Simulation summary

Formula & Space group & Functional & Distance to the next valence band [eV] \\
\hline
ZnSbBO5 & C2/c & DFT-r2SCAN & 0.24 \\